Computed values

According to PET-OMat-S (machine-learned potential), Ta2VCrCo2 (C2/m, #12) has a ΔEf of -0.20 eV atom⁻¹. According to r²SCAN+rVV10, corundum-structured Al2O3(01−12) with an Ag(001) overlayer has a vertical distance across the interface of 2.26 Å. According to r²SCAN+rVV10, face-centered cubic Ac(110) deposited on orthorhombic P2O5(100) (remark: this method failed a lab check: work of separation) has an interfacial work of separation of 3.39 J/m2. According to the study of a defect (r²SCAN+rVV10, against HSE06's band edges), the H(i) defect in Be4PoSe3 (Pmn2_1, #31) has a defect formation energy E_f (EF at midgap, most favorable chemical potentials) of 0.63 eV. At the the study of a defect (r²SCAN+rVV10, against HSE06's band edges) level, the H(i) defect in ScRhTe (F-43m, #216) shows a defect formation energy E_f (EF at midgap, most favorable chemical potentials) of 1.66 eV. At the r²SCAN+rVV10 level, C6H18Cl4CoN2 (P-1) shows a net spin moment of 0.10 μB per atom. According to r2SCAN meta-GGA, Sc5Zr5As6 (Amm2) (remark: metallic, and in good metals electrons carry most of the heat) has a bulk-to-shear modulus ratio of 1.70, a longitudinal speed of sound of 5.82 km/s, a transverse wave speed cT of 3.34 km/s, an average elastic wave velocity vm of 3.71 km/s, a T_Debye of 411 K and a minimum lattice thermal conductivity κ_min of 0.96 W/mK. According to r2SCAN meta-GGA, GdOCl (P4/nmm) (remark: without LO-TO splitting) has a highest-frequency Γ mode without LO–TO splitting of 497 cm-1. At the r²SCAN+rVV10 level, α-GaGeTe(0001) deposited on trigonal Tm2O2S(0001) shows an interfacial work of separation of 0.282 J/m2, a d_min (film–substrate) of 3.34 Å and a dipole potential step across the interface of -0.0788 eV. At the r²SCAN with spin–orbit coupling level, electrons in Ca3AsN (Pm-3m, #221) (remark: The undoped crystal's own electrons and holes change the coefficient by 10 μV/K or more up to 10¹⁸ per cm³ at 900 K, and the second set's often at heavier doping and lower temperature too. Those values hang on the gap, and on giving electrons and holes the same relaxation time. r2SCAN usually makes a gap too narrow. HSE06 gives these bands a gap of 1.44 eV) shows a maximum power factor per unit relaxation time (PF/τ) at 300 K of 5.6 ×10¹⁰ W/(m K² s), a maximum power factor per unit relaxation time (PF/τ) at 600 K of 15 ×10¹⁰ W/(m K² s) and a maximum power factor per unit relaxation time (PF/τ) at 900 K of 28 ×10¹⁰ W/(m K² s). At the r2SCAN meta-GGA level, La5Sc4Ge4 (I4/m, #87) shows a La 5d PDOS per atom integrated over occupied states of 2.2, a band center ε_5d − EF of occupied La states of -1.55 eV, a La 4f PDOS per atom integrated over occupied states of 0.1, a band center ε_4f − EF of occupied La states of -1.20 eV, a Sc 3d PDOS per atom integrated over occupied states of 1.7 and a band center ε_3d − EF of occupied Sc states of -1.19 eV. At the r²SCAN+U level, MnFe(BO3)2 (P-1) shows an effective mass of electrons of 1.10 m₀. At the vdW-DF2 level, CaTa2O6 (C2/m, #12) shows a calculated VBM–CBM gap of 4.12 eV. In experiments on CaTa2O6 (phase not stated), the band gap is 4.0 eV. At the r2SCAN meta-GGA level, La2NiAu3Ga4 (P-4m2, #115) shows a real part ε1 of the complex permittivity for 633 nm light of -3.9 and an imaginary part of the dielectric constant at a wavelength of 633 nm of 18. At the DFT (PBEsol) level, Co2CuAl4 (R-3m, #166) shows a calculated VBM–CBM gap of 0.00 eV. According to r²SCAN+U, BaLaFe2O6 (P4/mmm) has an absolute value of eQV_zz/h at the lanthanum nucleus of 5.69 MHz and a frequency of the uppermost La NQR line of 1.22 MHz. According to r²SCAN with HSE06 band edges, the C(i) defect in 15R-SiC (under the most favorable growth conditions for the defect) has a formation energy with the Fermi level at midgap of 6.25 eV. At the r2SCAN meta-GGA level, EuPt4B (P6/mmm) shows a net spin moment of 1.11 μB per atom. At the r²SCAN with HSE06 band edges level, the Cr(Ga) defect in BiGaTeO6 (P312, #149) (remark: further charges may be stable) shows a zero-phonon line (ZPL) for electron capture at q = +1 of 2.61 eV, a structural relaxation energy after a defect of charge +1 captures an electron of 0.95 eV, an average vibrational quantum for electron capture by a centre of charge +1 of 68 meV, a Huang–Rhys factor (lower bound) for electron capture in the +1 charge state of 14.0 and a luminescence band maximum for radiative capture of an electron by the defect with charge +1 of 1.66 eV. According to r2SCAN meta-GGA, Na3TaF8 (C2/c) (remark: without LO-TO splitting) has a highest-frequency Γ mode without LO–TO splitting of 610 cm-1. According to r²SCAN with HSE06 band edges, shandite-type Co3InSnS2 has a p-type doping limit above the VBM of 0.53 eV and an EC − EF at the n-type dopability limit of -0.23 eV. At the r2SCAN meta-GGA level, BaAu2Zn6 (P4/mmm) shows a volume of 18.9 Å^3/atom. At the r²SCAN with spin–orbit coupling level, HfFeB4 (Cmmm, #65) shows a Fe orbital moment for magnetization along the c axis of 0.044 μB. According to r2SCAN meta-GGA, the (210) surface of MoB (Pnma) (slab: large) has a r2SCAN-calculated fluorine adsorption energy ΔE_F of -0.65 eV.